First-principles data

At the DFT-r2SCAN level, Ni4Si6Sr (space group I-42m, tetragonal) shows a Ni quadrupolar coupling magnitude of 6.45 MHz and a highest ν_NQR(Ni) of 3.68 MHz.
At the DFT-r2SCAN level, CuLi5S3 (space group C2/c, monoclinic) shows a V/N of 15 Å³ per atom.
According to r2SCAN with HSE06 band edges, Dy on the Zn site (DyZn) in inverse spinel dizinc stannate (space group Imma, orthorhombic) (site 4e at 0 0.25 0.64, in the growth that favours it most) (remark: further charges may be stable) has a formation energy at the VBM for charge state +1 of -1.35 eV and a formation energy at the VBM for charge state 0 of 1.44 eV.
At the DFT-HSE06 level, C5H9N3O (space group P21/c, monoclinic) shows a calculated direct band gap of 5.48 eV and a calculated Eg^SOC of 5.48 eV.
At the DFT (LDA) level, FeGa (space group Pm-3m, cubic) (remark: without LO-TO splitting) shows a maximum zone-center phonon frequency (no LO-TO splitting) of 270 cm^-1.
At the DFT-HSE06 level, the XPS F 1s signal of Ba2F6Pd (space group Cmce, orthorhombic) shows a binding energy EB (E_VBM = 0) of 681.15 eV.
At the DFT-r2SCAN level, lithium metastannate (Li2SnO3) (space group Cmmm, orthorhombic) (-1.2% uniaxial strain along [100]) shows a lowest Γ-point phonon frequency excluding acoustic modes (imaginary reported as negative) of 230.5 cm^-1.
According to DFT-r2SCAN, CoRuSe4 (space group P21/c, monoclinic) has a V/N of 17 Å³ per atom.
At the DFT-r2SCAN level, PdS8Ti4 (space group C2/m, monoclinic) shows an elastic modulus c46 of -5.7 GPa.
According to DFT-r2SCAN, F6PdRbRh (space group Imma, orthorhombic) has a b-axis electron effective mass of 0.86 mₑ.
According to r2SCAN+rVV10, ZrNi3(0001) [P63/mmc]/YB12(111) [Fm-3m] has a work per unit area to separate the interface into two free surfaces of 5.66 J/m², a shortest interfacial contact distance of 2.09 Å and a contact potential difference of -1.46 eV.
According to r2SCAN with HSE06 band edges, a Pb vacancy (VPb) in octalithium plumbate (Li8PbO6) (space group R-3, rhombohedral) (in the growth that favours it most) (remark: further charges may be stable) has a formation energy at the VBM for charge state +2 of 3.68 eV, a formation energy at the VBM for charge state +1 of 4.48 eV, a formation energy at the VBM for charge state 0 of 5.77 eV, a formation energy at the VBM for charge state -3 of 10.60 eV and a formation energy at the VBM for charge state -4 of 13.68 eV.
According to r2SCAN+rVV10, Zr(0001) deposited on B-terminated Mo2B(001) (remark: this method failed its lab check) has a reversible work per unit area to separate the interface into two free surfaces of 4.65 J/m², a work of adhesion (lesser of the work of separation and twice the metal surface energy) of 3.90 J/m² and a Young contact angle θY of 0 deg.
At the DFT-r2SCAN level, Lu5In3O (space group I4/mcm) shows a reflectance at a wavelength of 450 nm of 39 %, a reflectance at a wavelength of 550 nm of 58 %, a reflectance at a wavelength of 633 nm of 59 % and a reflectance at a wavelength of 650 nm of 59 %.
According to r2SCAN with hybrid band edges, amorphous Hf0.6La0.4O1.54N0.17 on GaN (remark: a learned potential made the glass; this method failed a lab check: barrier for electrons) has a conduction band lineup (Hf0.6La0.4O1.54N0.17 measured from GaN) of 1.65 eV.
At the DFT-r2SCAN level, a (001)-oriented GaPdY surface (space group Pnma, orthorhombic) (Ga termination above Pd) shows a surface formation energy of 1.6 J/m².